First-principles data

scandium orthoaluminate (R-3) was studied in LDA, where its net moment per formula unit equals 0.00 μB. Sc4GeSe3 (Pm-3m) was studied in r²SCAN+rVV10, where its net moment per formula unit equals 0.00 μB. Within r²SCAN, MgCo2Pd9 (I4/mmm) (remark: another spin order may be lower) is found to have a net moment per formula unit of 6.29 μB. LuNiC2 (P4/nmm) was studied in r²SCAN, where its net moment per formula unit equals 0.00 μB. Within r²SCAN, SrPdGe (Pnma) is found to have a net moment per formula unit of 0.00 μB. TiVO4 (Amm2) was studied in r²SCAN+U, where its net moment per formula unit equals 1.00 μB. CoNiGe2 (Pmc2_1) was studied in r²SCAN, where its net moment per formula unit equals 0.00 μB. CuMnTiS4 (Imma) was studied in r²SCAN, where its net moment per formula unit equals 4.00 μB.